* rhombohedral BiInSe2 (space group R3m), free carriers (electrons): r2SCAN with spin–orbit coupling (remark: The undoped crystal's own electrons and holes change the coefficient by 10 μV/K or more up to 10¹⁸ per cm³ at 300 K, up to 10¹⁹ at 600 K and up to 10²⁰ at 900 K, and the second set's often at heavier doping and lower temperature too. Those values, of which some even have their sign reversed, hang on the gap, and on giving electrons and holes the same relaxation time. r2SCAN usually makes a gap too narrow. HSE06 gives these bands a gap of 0.20 eV) peak thermoelectric power factor per relaxation time at 300 K for a thermopower magnitude of 100 μV/K or more 5.5 ×10¹⁰ W/(m K² s), peak thermoelectric power factor per relaxation time at 600 K for a thermopower magnitude of 100 μV/K or more 38 ×10¹⁰ W/(m K² s)
* tetragonal RhAsO4 (space group I41md), holes: r2SCAN with spin–orbit coupling (remark: The undoped crystal's own electrons and holes change the coefficient by 10 μV/K or more up to 10¹⁹ per cm³ at 300 K, up to 10²⁰ at 600 K and up to 10²¹ at 900 K, and the second set's often at heavier doping and lower temperature too. Those values, of which some even have their sign reversed, hang on the gap, and on giving electrons and holes the same relaxation time. r2SCAN usually makes a gap too narrow. HSE06 gives these bands a gap of 1.50 eV) maximum PF/τ at 300 K 13 ×10¹⁰ W/(m K² s), maximum PF/τ at 600 K 21 ×10¹⁰ W/(m K² s), maximum PF/τ at 900 K 18 ×10¹⁰ W/(m K² s)
* rhombohedral Cu2MgSn3S8 (space group R-3m), free carriers (electrons): HSE06 with spin–orbit coupling maximum PF/τ at 300 K 9.3 ×10¹⁰ W/(m K² s), maximum PF/τ at 600 K 24 ×10¹⁰ W/(m K² s), maximum PF/τ at 900 K 41 ×10¹⁰ W/(m K² s)
* monoclinic Y2GeO5 (space group C2/c), holes: HSE06 with spin–orbit coupling maximum PF/τ at 300 K 11 ×10¹⁰ W/(m K² s), maximum PF/τ at 600 K 11 ×10¹⁰ W/(m K² s)